Calculated properties

| Compound | Symmetry | Case | Theory | Result |
|---|---|---|---|---|
| AlHg2AgTe4 | I-42m | - | r2SCAN | electron effective mass 0.05 m0 |
| ZnPt5As | P4/mmm | - | r2SCAN | F_vib(50 K) 22 meV atom⁻¹; F_vib(100 K) 16 meV atom⁻¹; F_vib(200 K) -10 meV atom⁻¹; F_vib(298 K) -47 meV atom⁻¹; F_vib(600 K) -204 meV atom⁻¹; F_vib(1000 K) -474 meV atom⁻¹ |
| TaAm2AlO6 | I4/m | - | r2SCAN | electron effective mass 0.96 m0 |
| sodium zinc orthophosphate (NaZnPO4) | P21/c | N substituting for O, reduced coordinates (0.31, 0.64, 0.09), position 4e | r2SCAN with HSE06 band edges | emission FWHM at 300 K for hole capture in charge state -1 0.74 eV |